- MgCd3Hg2S6 (space group P3m1): GGA-PBEsol bulk modulus K 60 GPa